First-principles data

Formula & Space group & experiment & Method & Result \\
\hline
K3Tb(PO4)2 & P21/m & - & r²SCAN & effective electron mass in the b direction 0.56 m0; effective mass m$_n$* for electrons 5° away from [101] 0.72 m0; effective mass m$_n$* for electrons 9° away from [10$\bar{1}$] 0.78 m0 \\
NH$_4$CdPO$_4$·H$_2$O & Pnma & - & r²SCAN+rVV10 & effective electron mass in the b direction 0.47 m0; effective mass of electrons along the crystallographic c axis 0.49 m0; effective mass of electrons along the crystallographic a axis 0.56 m0 \\
CaCuTeF & P4/nmm & - & r²SCAN & in-plane electron effective mass m*$_{ab}$ 1.2 m0; effective mass of electrons along the crystallographic c axis 0.99 m0 \\
RaCa4Te5 & C2/m & - & r²SCAN+rVV10 & electron effective mass along [10$\bar{1}$] 0.35 m0; effective electron mass in the b direction 0.36 m0; effective mass m$_n$* for electrons 21° away from [101] 0.45 m0 \\
ZnAs2 & P43212 & ZnAs2 (monoclinic, P21/c): electron mass 0.35 m_e & r²SCAN & in-plane electron effective mass m*$_{ab}$ 0.52 m0; effective mass of electrons along the crystallographic c axis 1.4 m0 \\
SnBaS$_2$ & Pmc2$_1$ & - & r²SCAN+rVV10 & effective electron mass in the b direction 0.26 m0; effective mass of electrons along the crystallographic a axis 0.33 m0; effective mass of electrons along the crystallographic c axis 0.53 m0 \\
Ti$_3$AlRbO$_8$ & Cm & - & r²SCAN & effective electron mass in the b direction 1.3 m0; effective electron mass at 22° to the ab-plane normal 27 m0; effective mass m$_n$* for electrons 22° away from the a axis 44 m0 \\
Bi$_2$PrRb$_3$Se$_6$ & C2/m & - & r²SCAN+rVV10 & effective mass m$_n$* for electrons 2° away from the a axis 0.42 m0; effective electron mass in the b direction 0.46 m0; effective electron mass at 2° to the ab-plane normal 3.9 m0 \\
K$_3$AsO$_3$S & R3c & - & r²SCAN & in-plane electron effective mass m*$_{ab}$ 0.55 m0; effective mass of electrons along the crystallographic c axis 0.40 m0 \\
Hg3SiTe2F6 & C2/m & - & r²SCAN+rVV10 & electron m* at 2° relative to the c axis 0.29 m0; effective electron mass in the b direction 0.32 m0; m$_n$* at 2° to the bc-plane normal 1.4 m0 \\
Ba2CuZn2P3 & P63/mmc & - & r²SCAN & in-plane electron effective mass m*$_{ab}$ 0.69 m0; effective mass of electrons along the crystallographic c axis 0.71 m0 \\
Cs3Sc3ZrS8 & R-3m & - & r²SCAN+rVV10 & in-plane electron effective mass m*$_{ab}$ 0.60 m0; effective mass of electrons along the crystallographic c axis 0.79 m0 \\